Calculated properties

Within r2SCAN+U+rVV10, CuMn2Br5 in Cm is found to have an E_f of -0.89 eV atom⁻¹. Within r2SCAN, Sr3In8Al3 in Immm is found to have an In–Al nearest-neighbor distance of 2.88 Å, a nearest-neighbour In–In distance of 2.93 Å, a Sr–Al nearest-neighbor distance of 3.35 Å and a Sr–In nearest-neighbor distance of 3.47 Å. The (01-12) surface of LiCa3OsO6 in R-3c (ending in half a plane of LiCa over O, from the bulk band edges) was studied in HSE06, where its surface electron affinity (EA) equals 0.86 eV. Mg2NiGa8 in P4/mmm was studied in r2SCAN, where its resistivity–mean free path product along the worst axis equals 11.7 ×10⁻¹⁶ Ω m².